First-principles data

r2SCAN run on VAlZn2N4 (No. 82) finished: volume of the conventional unit cell = 178.4 Å³, number of formula units Z = 2, volume per atom = 11.15 Å³
PBEsol run on TaC (No. 160) finished: conventional cell volume (hexagonal axes, 24 atoms) = 334.2 Å³
r2SCAN run on ordered AlP0.5Sb0.5 (No. 160) finished: unit-cell volume (hexagonal axes, 12 atoms) = 297.1 Å³
HSE06 run on LiSrAs (No. 187) finished: volume of the unit cell = 72.26 Å³, number of formula units Z = 1, volume per atom = 24.09 Å³
PET-OMAD-S (machine-learned potential) run on HfGe2TiO8 (No. 65) finished: volume of the conventional unit cell = 249.7 Å³, number of formula units Z = 2, volume per atom = 10.40 Å³
r2SCAN run on LiMnC2O6 (No. 2) finished: conventional cell volume (10 atoms) = 92.60 Å³
r2SCAN run on PtZnBaTe3 (No. 36) finished: volume of the conventional unit cell = 724.1 Å³, number of atoms in the cell = 24
r2SCAN+D3(BJ) run on C4H6Cl10Ge4 (P-1) finished: volume of the unit cell (24 atoms) = 464.4 Å³
PBEsol run on GaNiGe (No. 216) finished: conventional cell volume (Z = 4) = 177.8 Å³
r2SCAN run on Ta6ZrB4C5 (No. 166) finished: volume of the conventional unit cell (hexagonal axes) = 506.9 Å³, number of atoms in the cell = 48, volume per atom = 10.56 Å³
Stillinger-Weber (force field) run on HgCdTe2 (No. 156) finished: unit cell volume = 135.4 Å³, number of formula units Z = 1, volume per atom = 33.84 Å³
MACE-MPA-0 (machine-learned potential) run on Zn2SeS (No. 3) finished: conventional cell volume = 240.3 Å³, number of formula units Z = 3, volume per atom = 20.02 Å³